Computed values

At the r2SCAN meta-GGA level, calcium metavanadate [No. 12] shows a unit cell volume (Z = 2) of 221.6 Å³ and a volume per atom of 12.31 Å³.